Calculated properties

formula & space group & case & method & remark & result \\
\hline
In0.75Al0.25P/InP on InP(001) & - & - & HSE06+SOC & - & barrier height for electrons going from In$_{0.75}$Al$_{0.25}$P to InP -0.330 eV; barrier height for holes going from In$_{0.75}$Al$_{0.25}$P to InP -0.044 eV; theoretical bandgap of In$_{0.75}$Al$_{0.25}$P 1.759 eV; theoretical bandgap of InP 1.384 eV \\
Pt2As & P63/mmc & - & r²SCAN & - & bulk modulus B 188 GPa \\
CaZrNi$_{10}$ & #47 & - & r2SCAN+SOC & - & orbital contribution to the Zr magnetic moment with spins oriented along the a axis -0.004 μ_B \\
Y(SeH)2Br & P21/m & (100) surface & r²SCAN & - & surface ionization potential (IP) 5.66 eV \\
KPt$_2$S$_3$ & #166 & $\mathrm{F_{S}}$ & r2SCAN with HSE06 band edges & - & (+1/0) CTL above the VBM 1.01 eV; (+1/0) CTL below the CBM 1.10 eV; (0/−1) CTL above the VBM 1.64 eV; (0/−1) CTL below the CBM 0.48 eV \\
Cs$_2$CdSnO$_4$ & #82 & - & r2SCAN+rVV10 & - & magnetic moment per atom 0.00 μ_B/atom \\
SrZn2In2 & I4/mmm & - & r²SCAN & - & ε″ (interband, 0.5 eV) 32; ε″ (interband, 0.75 eV) 23; ε″ (interband, 1 eV) 15; ε″ (interband, 1.25 eV) 16; ε″ (interband, 1.5 eV) 16; ε″ (interband, 2 eV) 22 \\
LaCo$_2$Ga$_2$B & #123 & +1.12% shear strain between [100] and [001] & GGA-PBEsol & - & lowest optical phonon frequency at Γ (imaginary shown as negative) 111.7 1/cm \\
CsTmZnSe$_3$ & #63 & $\mathrm{Li_{Zn}}$, in the growth that favours it most & r2SCAN+rVV10 with HSE06 band edges & further charges may be stable & E$_{form}$ at the VBM (q = +1) 1.02 eV; E$_{form}$ at the VBM (q = 0) 0.77 eV; E$_{form}$ at the VBM (q = -1) 1.00 eV \\
ScPd$_3$Ga$_3$ & #148 & - & r²SCAN & - & V$_{zz}$(Sc) 1.63 ×10²¹ V/m²; η$_Q$(Sc) 0.00; modulus of the scandium nuclear quadrupole coupling e²Qq/h 8.69 MHz; highest-frequency Sc NQR line 1.86 MHz; V$_{zz}$(Pd) 5.26 ×10²¹ V/m²; η$_Q$(Pd) 0.27 \\
face-centered cubic Au (100)/trigonal SrZn$_2$P$_2$ (0001) & - & - & r2SCAN+rVV10 & this method failed a lab check: work of separation & work of separation 1.50 J m⁻² \\
TiVCo$_2$ & #123 & - & r²SCAN & - & n(Ti 3d) per atom summed over filled states 3.0; titanium 3d band centre (filled states only, Fermi level at zero) -2.27 eV; n(V 3d) per atom summed over filled states 4.0; vanadium 3d band centre (filled states only, Fermi level at zero) -1.66 eV; n(Co 3d) per atom summed over filled states 7.8; cobalt 3d band centre (filled states only, Fermi level at zero) -2.37 eV \\
Na2CaZnF6 & Fm-3m & - & PET-MAD-S 1.6 (machine-learned potential) & - & lowest optical phonon frequency at Γ (imaginary shown as negative) -136.3 1/cm \\
BaTi$_4$O$_9$ & #59 & $\mathrm{Nb_{Ti}}$, site 4e at 0.25 0.54 0.69 & DD-RSH-CAM & - & zero-phonon energy for hole capture at a centre of charge 0 4.21 eV; lattice relaxation energy for hole capture by the 0 charge state 1.11 eV; average vibrational quantum for hole capture by a center of charge 0 95 meV; lower limit on the Huang–Rhys factor for hole capture by a center of charge 0 11.7; ΔE$_b$ (classical, nonradiative hole capture, q = 0) 2.17 eV; luminescence peak if a centre of charge 0 captures a hole radiatively 3.10 eV \\
CsLiTe & #129 & - & HSE & - & theoretical direct band gap 3.142 eV \\
Mn3Sb2O4I4 & Cmce & - & r2SCAN+U+rVV10 shifted to the HSE06 gap & - & static refractive index n(0) 2.14; high-frequency relative permittivity 4.57; n(589 nm) 2.24; long-wavelength birefringence 0.121; optical anisotropy Δn (589 nm) 0.173; ν$_d$ 14 \\
BaCoZnAl & #160 & - & PBEsol+DMFT & - & largest paramagnetic-state d-shell local moment at long times 0.264 μ_B; maximum equal-time d-shell moment 1.351 μ_B; quasiparticle mass enhancement 1/Z 1.327 \\
Ac$_2$MgCrO$_6$ & #14 & - & r2SCAN+SOC & - & Cr orbital magnetic moment (spin quantization axis along b) -0.007 μ_B \\
Cs$_2$P$_2$S$_6$ & #71 & - & r2SCAN+rVV10 & - & convex hull distance ΔE$_{hull}$ 0.0 meV per atom; E$_{coh}$ 3.56 eV atom⁻¹; density 2.94 g cm⁻³ \\
ordered CaPdGa$_{0.5}$Al$_{0.5}$ & #72 & - & r²SCAN & - & orbital-resolved DOS at E$_F$ for Ca 3d (eV⁻¹ per Ca atom) 0.44; orbital-resolved DOS at E$_F$ for Pd 4d (eV⁻¹ per Pd atom) 0.20; orbital-resolved DOS at E$_F$ for Ga 4s (eV⁻¹ per Ga atom) 0.057; orbital-resolved DOS at E$_F$ for Ga 4p (eV⁻¹ per Ga atom) 0.59; orbital-resolved DOS at E$_F$ for Al 3p (eV⁻¹ per Al atom) 0.56 \\
Ti$_3$WIr$_2$ & #65 & (010) face, top layer TiIr, then TiW & r²SCAN & - & work function φ 4.47 eV \\
BaCaFe4O7 & Cc & - & r2SCAN+U shifted to the HSE06 gap & - & static refractive index n(0) 2.03; high-frequency relative permittivity 4.11; n(589 nm) 2.14; long-wavelength birefringence 0.012; optical anisotropy Δn (589 nm) 0.060; direct absorption edge (α = 1 μm⁻¹) 2.40 eV \\
Mn$_2$Pd$_5$Ga & #55 & - & r²SCAN & - & enthalpy of formation -0.57 eV atom⁻¹ \\
Sc2SeS & P63/mmc & - & r²SCAN & - & V$_{zz}$(Sc) -0.61 ×10²¹ V/m²; η$_Q$(Sc) 0.00; modulus of the scandium nuclear quadrupole coupling e²Qq/h 3.26 MHz; highest-frequency Sc NQR line 0.699 MHz; V$_{zz}$(Se) 3.82 ×10²¹ V/m²; η$_Q$(Se) 0.00 \\